Compound & Space group & Theory & Remark & Result \\
\hline
rhombohedral NbCo$_3$NiAg & R3m, No. 160 & AM05 & another spin order may be lower & magnetic moment 2.16 μB/formula unit \\
NaCa3Al9Te16 & P1 & r2SCAN meta-GGA & - & net moment 0.00 μB/formula unit \\
FeSi-type RhSn & - & r2SCAN meta-GGA & - & magnetic moment 0.00 μB per formula unit \\
tetragonal Ca$_2$Sn$_3$Te$_5$ & I4/mmm, No. 139 & r2SCAN+rVV10 & - & magnetic moment 0.00 μB/formula unit \\
B2 YIr & Pm-3m & revTPSS & - & total magnetic moment per formula unit 0.00 μB \\
tetragonal ScB$_4$ & P4/mbm, No. 127 & r2SCAN+rVV10 & - & magnetic moment 0.00 μB per formula unit \\
GdIn3 & Pm-3m & revPBE+D3 & in its own antiferromagnetic order & total magnetic moment 0.00 μB per formula unit \\
trigonal Cr$_2$Fe & P$\bar{3}$m1, No. 164 & PBEsol+SOC & another spin order may be lower & magnetic moment 2.05 μB per formula unit \\